Simulation summary

VCuSi$_2$ in P4/nmm | PBEsol | unit cell volume (Z = 2) 99.20 Å³
Ge$_2$Pb$_5$C in Pmm2 | PBEsol | unit cell volume (8 atoms) 211.7 Å³
CuInTe2 in I-42d | PET-OMAD-S+D3(BJ) (machine-learned potential) | volume of the unit cell (Z = 4) 458.2 Å³
MgZn$_5$S$_3$Te$_3$ in P3m1 | r2SCAN | volume of the unit cell 295.1 Å³ | number of atoms in the cell 12
SnPtS$_2$Se$_2$ in C2/m | LDA | conventional cell volume 260.8 Å³ | number of formula units Z 2
RuCuTi$_2$ in P4/mmm | PBEsol | unit cell volume (Z = 1) 56.17 Å³
MoTaC$_2$ in P6$_3$/mmc | PET-OMat-S (machine-learned potential) | unit cell volume (8 atoms) 88.33 Å³
tin sesquiselenide (Sn$_2$Se$_3$) in P$\bar{3}$m1 | optB88-vdW | unit cell volume (Z = 1) 138.9 Å³
VRu$_3$ in P6$_3$/mmc | r2SCAN | cell volume 107.5 Å³ | number of atoms in the cell 8
NdInOSe$_2$ in P4/nmm | HSE06 | unit cell volume (10 atoms) 221.7 Å³
ordered LiIn$_{0.125}$Ga$_{0.875}$Te$_2$ in P$\bar{4}$ | r2SCAN+rVV10 | volume of the conventional unit cell 956.5 Å³ | number of atoms in the cell 32 | volume per atom 29.89 Å³
Mn$_2$Ga$_3$ in P4/m | r2SCAN | conventional cell volume (Z = 2) 144.6 Å³
LuScMn$_2$Ru$_2$Si$_4$ in C222 | MACE-MPA-0 (machine-learned potential) | conventional cell volume (Z = 2) 314.3 Å³ | volume per atom 15.71 Å³
BaY$_2$O$_2$ in I4/mmm | r2SCAN+rVV10 | unit cell volume (Z = 2) 287.5 Å³
Rb$_2$Sn$_2$O$_3$ in R$\bar{3}$m | HSE06+D3 | volume of the conventional unit cell (hexagonal axes) 462.4 Å³ | number of formula units Z 3
Bi$_2$MgO$_5$ in Cmcm | r2SCAN | volume of the conventional unit cell 494.4 Å³ | number of atoms in the cell 32 | volume per atom 15.45 Å³
yttrium oxyfluoride (YOF) in P4/nmm | SevenNet-0 (machine-learned potential) | unit cell volume (Z = 2) 72.24 Å³ | volume per atom 12.04 Å³
ZrVTe8 in P422 | PET-OMat-S (machine-learned potential) | unit cell volume (Z = 1) 309.2 Å³ | volume per atom 30.92 Å³
CdSnGeZnO$_4$ in Pm | PBE0+SOC | unit cell volume 118.7 Å³ | number of formula units Z 1
Pt4S7Te in R3m | LDA | unit-cell volume (hexagonal axes) 739.9 Å³ | number of formula units Z 3
lead hafnate (PbHfO$_3$) in R3c | r2SCAN+rVV10 | unit cell volume (hexagonal axes, 30 atoms) 420.6 Å³
PdPtZn$_3$Sn$_2$ in P6$_3$/mmc | r2SCAN | conventional cell volume (14 atoms) 254.0 Å³
cubic dysprosium oxide | MS2 | cell volume 1172 Å³ | number of formula units Z 16 | volume per atom 14.65 Å³
Ba2BiNbO6 in C2/m | SevenNet-0+D3(BJ) (machine-learned potential) | cell volume 320.0 Å³ | number of atoms in the cell 20 | volume per atom 16.00 Å³